Compound & Symmetry & Method & Near-Fermi-level density of states (DOS, window half-width ≈ 0.4 eV) [states/eV per atom] \\
\hline
AlSe & Immm, no. 71 & DFT-LDA & 0.396 \\